Simulation summary

crystal  symmetry  functional  unit cell volume (56 atoms) [Å³]
cubic Cr4MnCaSe8  F-43m  MACE-MPA-0 (machine-learned potential)  1308